compound	space group	theory	result
MgPbSSe	P-6m2	PBEsol	cell volume (Z = 2) 184.1 Å³
Ag3OsBr2Cl6	C2/m	r2SCAN+rVV10	cell volume 575.8 Å³; number of formula units Z 2